Calculated properties

When P3121 Se(10-10) on Pnnm FeAs2(010) is calculated with r2SCAN+rVV10, the work of separation is 0.792 J/m², the shortest distance across is 2.30 Å and the interface dipole is -0.271 eV. We ran r2SCAN+rVV10 on tetragonal YSi2(001) grown on monoclinic As2Te3(100) (remark: this method failed a lab check: work of separation) and found that its work of separation is 0.45 J/m². When tetragonal XeF2(101) grown on trigonal Te(10-10) is calculated with r2SCAN+rVV10, the work of separation is 0.22 J/m², the shortest distance across is 3.02 Å and the interface dipole is 0.33 eV. We ran r2SCAN+rVV10 on NaCl-type ThSe(100) grown on tetragonal MnIr(110) and found that its work of separation is 2.65 J/m², its shortest distance across is 2.56 Å and its contact potential is -2.11 eV. We ran r2SCAN+rVV10 on rhombohedral CsGeI3(11-20) grown on tetragonal CuInS2(101) and found that its work of separation is 0.339 J/m², its shortest distance across is 2.90 Å and its interface dipole is -0.810 eV. When Fm-3m Ag(111) on Pnma YAlO3(110), fit 3 is calculated with r2SCAN+rVV10 (remark: this method failed a lab check: work of separation), the work of separation is 0.688 J/m². We ran r2SCAN+rVV10 on PbFCl-type LaSF(001) grown on chalcopyrite MgGeAs2(100) and found that its work of separation is 0.867 J/m², its shortest distance across is 2.43 Å and its interface dipole is 0.170 eV. When cubic Nb3Ge(111) grown on cubic Sr3SnO(111), fit 3 is calculated with r2SCAN+rVV10, the work of separation is 2.38 J/m², the shortest distance across is 3.03 Å and the contact potential is 0.998 eV. We ran r2SCAN+rVV10 on ε-GaSe(0001) grown on thortveitite-type Lu2Si2O7(110) and found that its work of separation is 0.374 J/m², its shortest distance across is 2.99 Å and its interface dipole is -0.429 eV. We ran r2SCAN+rVV10 on rhombohedral Bi2Te2Se(0001) grown on orthorhombic Ta3N5(001) and found that its work of separation is 0.56 J/m² and its shortest distance across is 2.97 Å. When cubic NaF(100) grown on cubic ZrO2(111) is calculated with r2SCAN+rVV10, the work of separation is 0.60 J/m², the shortest distance across is 2.17 Å and the interface dipole is -1.92 eV. We ran r2SCAN+rVV10 on β-KBiS2(10-14) grown on hexagonal WSe2(0001) and found that its work of separation is 0.344 J/m², its shortest distance across is 3.47 Å and its interface dipole is -0.215 eV.